Simulation summary

r2SCAN gives SrAu$_{2}$Sn$_{2}$ (#129) a cell volume V (10 atoms) of 251.9 Å³. r2SCAN gives ScCoSb (#189) a cell volume V of 161.4 Å³, a number of formula units Z of 3 and a volume per atom of 17.93 Å³.